MgTaVO6 (P42nm); r2SCAN meta-GGA; maximum clamped-ion Pockels coefficient: 1.37 pm/V
cubic Cs$_{2}$LiInCl$_{6}$ (Fm$\bar{3}$m); evGW+BSE; E$_{b}$ (lowest direct exciton): 1.049 eV; n(589 nm) with excitonic effects: 1.721
orthorhombic Pd$_{3}$AgZn$_{4}$ (Pmmm); r2SCAN meta-GGA; imaginary part of the interband dielectric function at 0.5 eV: 94; imaginary part of the interband dielectric function at 0.75 eV: 29; imaginary part of the interband dielectric function at 1 eV: 13; imaginary part of the interband dielectric function at 1.25 eV: 8.7; imaginary part of the interband dielectric function at 1.5 eV: 6.0; imaginary part of the interband dielectric function at 2 eV: 5.3
trigonal Zr$_{2}$SbSe$_{6}$ (P$\bar{3}$1m); r²SCAN+rVV10; magnetization M: 0.00 μ_B/atom
hafnium zirconate (HfZrO$_{4}$) (Pc), defect pair of Zr-site Y and Hf-site Mg (YZr–MgHf), an ordered alloy; PBE0; charge-state transition level (3−/−) referenced to the VBM: 1.73 eV
monoclinic Ga$_{4}$TiO$_{8}$ (C2/m); r2SCAN meta-GGA; elastic stiffness constant C$_{11}$: 206 GPa; elastic stiffness constant C$_{12}$: 134 GPa; elastic stiffness constant C$_{13}$: 119 GPa; elastic stiffness constant C$_{22}$: 390 GPa; elastic stiffness constant C$_{23}$: 101 GPa; elastic stiffness constant C$_{33}$: 320 GPa
Pd4Se (P-421c), -3% biaxial strain in the (001) plane, other dimensions held; DFT (PBEsol) (remark: without LO-TO splitting); ω$_{max}$(Γ): 267 cm⁻¹
trigonal LiSmCu$_{2}$P$_{2}$ (P$\bar{3}$m1); the free ion's multiplets; 300 K effective moment of the f-block ion in the free-ion limit: 1.6 μB